Calculated properties

Crystal & Symmetry & Theory & Refractive index at 589 nm (across c) & Refractive index at 589 nm (along c) \\
\hline
rhombohedral Rb$_{3}$Sc$_{3}$PaTe$_{8}$ & R-3m, no. 166 & r²SCAN+rVV10 shifted to the HSE06 gap & 2.83 & 2.46 \\